Calculated properties

Calculations on the (110) facet of Ge7 Ni16 Zr6 (Fm-3m, cubic) with RPBE (remark: on the Zr2Ni8Ge3 side of (110), C next to Zr, O to Ni and Zr, at a higher saddle than the lowest, with the bond at 1.72 Å) yield a transition-state energy for splitting CO2 in RPBE of -1.36 eV.